Task: estimate the r²SCAN + SOC result for holes in PbCdO3 (Pnma) (remark: The undoped crystal's own electrons and holes change the coefficient by 10 μV/K or more up to 10¹⁹ per cm³ at 300 K, up to 10²⁰ at 600 K and up to 10²¹ at 900 K, and the second set's often at heavier doping and lower temperature too. Those values, of which some even have their sign reversed, hang on the gap, and on giving electrons and holes the same relaxation time. r2SCAN usually makes a gap too narrow).
Answer: Seebeck coefficient at 600 K and a carrier concentration of 1e+18 cm⁻³ -129 μV/K, Seebeck coefficient at 600 K and a carrier concentration of 1e+19 cm⁻³ -129 μV/K and Seebeck coefficient at 600 K and a carrier concentration of 1e+21 cm⁻³ 262 μV/K

Q: What does HSE06 + SOC give for CB electrons in molybdenum oxide (MoO<sub>3</sub>) (Pnma, orthorhombic)?
A: The Seebeck coefficient at 600 K and a carrier concentration of 1e+18 cm⁻³ is -686 μV/K, the Seebeck coefficient at 600 K and a carrier concentration of 1e+19 cm⁻³ is -488 μV/K, the Seebeck coefficient at 600 K and a carrier concentration of 1e+20 cm⁻³ is -291 μV/K and the Seebeck coefficient at 600 K and a carrier concentration of 1e+21 cm⁻³ is -104 μV/K.